Computed values

* Al5Mo (P6322, No. 182): EAM (force field) unit cell volume 204.5 Å³, number of atoms in the cell 12
* HfMoN2 (P-3m1, No. 164): LDA unit cell volume (4 atoms) 41.80 Å³
* AuTaTi2 (Ama2, No. 40): PBEsol unit cell volume (16 atoms) 262.8 Å³, volume per atom 16.43 Å³
* tungsten oxytribromide (C2, No. 5): r2SCANh unit cell volume (Z = 4) 539.8 Å³